DFT results

With SevenNet-l3i5 (machine-learned potential), we obtain for MgAs2O6 (P-31m) (ε = -2.4% along [11-20], all other strain components zero) (remark: without LO-TO splitting) a highest-frequency Γ mode without LO–TO splitting of 717 cm⁻¹.
With r2SCAN, we obtain for Ag2CuPSe4 (I-4) (remark: has imaginary modes; without LO-TO splitting) a highest-frequency Γ mode without LO–TO splitting of 366 cm⁻¹.
Calculations on hcp Ag (P63/mmc) with LDA (remark: without LO-TO splitting) yield a highest-frequency Γ mode without LO–TO splitting of 196 cm⁻¹.
Calculations on YBiO2I2 (P4mm) with LDA (remark: without LO-TO splitting) yield a highest-frequency Γ mode without LO–TO splitting of 475 cm⁻¹.
With MACE-MPA-0 (machine-learned potential), we obtain for Cs2ThBr6 (Fm-3m) (remark: without LO-TO splitting) a highest-frequency Γ mode without LO–TO splitting of 185 cm⁻¹.
Calculations on CoAg3Zn4 (P4/mmm) with PBEsol (remark: without LO-TO splitting) yield a highest-frequency Γ mode without LO–TO splitting of 244 cm⁻¹.
With RPBE, we obtain for pyrochlore Nd2Zr2O7 (remark: without LO-TO splitting) a highest-frequency Γ mode without LO–TO splitting of 711 cm⁻¹.
With r2SCAN, we obtain for CdHg3Te4 (Pmm2) (remark: without LO-TO splitting) a highest-frequency Γ mode without LO–TO splitting of 146 cm⁻¹.